compound & space group & method & result \\
\hline
triclinic Cs$_6$Fe$_4$O$_9$ & P1 & r²SCAN+rVV10 & conventional cell volume (Z = 1) 386.8 Å³ \\
orthorhombic Y$_2$B$_3$C & Imm2 & DFT-PBEsol & conventional cell volume (12 atoms) 132.6 Å³ \\